Calculated properties

Ti at the P position (TiP) in MgP$_{2}$ (#33) was studied in the study of a defect (r2SCAN, against HSE06's band edges), where its E$_{f}$(defect) at E$_{F}$ = (E$_{V}$ + E$_{C}$)/2 for the most favorable chemical potentials equals 3.50 eV and its defect formation energy at mid-gap on the lowest-energy site under the most favorable growth conditions equals 3.50 eV.
Within the study of a defect (r2SCAN, against HSE06's band edges, with one trapped carrier's self-interaction removed), Na on Sn's site in Al4SnO7 (Pmn21) is found to have an E$_{f}$(defect) at E$_{F}$ = (E$_{V}$ + E$_{C}$)/2 for the most favorable chemical potentials of 0.51 eV.
Within the study of a defect (r2SCAN, against HSE06's band edges), Nb at the Si position (NbSi) in HP3-SiS$_{2}$ is found to have an E$_{f}$(defect) at E$_{F}$ = (E$_{V}$ + E$_{C}$)/2 for the most favorable chemical potentials of 1.70 eV.
Within the study of a defect (r2SCAN, against HSE06's band edges), interstitial Fe in Cu2HgSnS4 (I-42m) is found to have an E$_{f}$(defect) at E$_{F}$ = (E$_{V}$ + E$_{C}$)/2 for the most favorable chemical potentials of 1.82 eV and an interstitial formation energy at mid-gap (elemental reference) of 0.97 eV.
Fe at the Al position (FeAl) in Al$_{2}$Sr$_{2}$S$_{5}$ (#92) was studied in the study of a defect (r2SCAN, against HSE06's band edges), where its E$_{f}$(defect) at E$_{F}$ = (E$_{V}$ + E$_{C}$)/2 for the most favorable chemical potentials equals 0.18 eV.
Within the study of a defect (r2SCAN, against HSE06's band edges, with one trapped carrier's self-interaction removed), Mg on In's site in stannite CuZn2InS4 (I-42m) is found to have an E$_{f}$(defect) at E$_{F}$ = (E$_{V}$ + E$_{C}$)/2 for the most favorable chemical potentials of 0.23 eV.